C$_{15}$H$_{15}$NSe$_{2}$ in P-1, No. 2, point defect V$_\text{C}$, Wyckoff position 2i (0.19, 0.49, 0.4), chemical potentials set by the decomposition products by r²SCAN+rVV10 with HSE06 band edges => defect formation enthalpy with the Fermi energy at midgap 0.08 eV
ZnInAsTe in R3m, No. 160, point defect Eu$_\text{In}$, defect formation energy minimized over growth conditions by r²SCAN+rVV10 with HSE06 band edges (remark: further charges may be stable) => defect formation enthalpy with the Fermi energy at midgap 2.34 eV
ZnSiAsP in Cc, No. 9, point defect Si$_\text{Zn}$, defect formation energy minimized over growth conditions by r²SCAN with HSE06 band edges => defect formation enthalpy with the Fermi energy at midgap 1.34 eV
Mg$_{2}$TeS in P3m1, No. 156, point defect H$_\text{i}$, defect formation energy minimized over growth conditions by r²SCAN+rVV10 with HSE06 band edges => defect formation enthalpy with the Fermi energy at midgap 1.87 eV
HgBeS$_{2}$ in Pna2$_{1}$, No. 33, point defect V$_\text{Hg}$, defect formation energy minimized over growth conditions by r²SCAN with HSE06 band edges (remark: further charges may be stable) => defect formation enthalpy with the Fermi energy at midgap 1.11 eV
AgCuHgGeS$_{4}$ in I-4, No. 82, point defect Tm$_\text{Hg}$, defect formation energy minimized over growth conditions by r²SCAN with HSE06 band edges => defect formation enthalpy with the Fermi energy at midgap 0.80 eV
CaP$_{4}$O$_{11}$ in Cmce, No. 64, point defect Cl$_\text{O}$, 8f site at (0, 0.13, 0.4), most favorable growth conditions for the defect by r²SCAN with HSE06 band edges => defect formation enthalpy with the Fermi energy at midgap 1.46 eV
GaAl$_{4}$Sb$_{5}$ in Imm2, No. 44, point defect Sb$_\text{Al}$, Wyckoff position 4d (0, 0.4, 0.0), growth conditions most favorable for the defect by r²SCAN+rVV10 with HSE06 band edges => defect formation enthalpy with the Fermi energy at midgap 1.58 eV
Ruddlesden–Popper Sr3Ti2O7 in I4/mmm, interstitial H, in the growth that favours it most by r²SCAN with HSE06 band edges => defect formation enthalpy with the Fermi energy at midgap 0.18 eV
Sr$_{2}$Bi$_{2}$O$_{2}$S$_{3}$ in C2/m, No. 12, point defect V$_\text{Sr}$, defect formation energy minimized over growth conditions by r²SCAN with HSE06 band edges => defect formation enthalpy with the Fermi energy at midgap 1.64 eV
Sm$_{2}$CoScO$_{6}$ in P2$_{1}$/c, No. 14, point defect N$_\text{O}$, Wyckoff position 4e (0.14, 0.21, 0.45), at the chemical potential limit most favorable to the defect by r²SCAN with HSE06 band edges => defect formation enthalpy with the Fermi energy at midgap 3.53 eV
alpha-SnS in Pnma, S on Sn's site, in the growth that favours it most by r²SCAN+rVV10 with HSE06 band edges (remark: further charges may be stable) => defect formation enthalpy with the Fermi energy at midgap 2.05 eV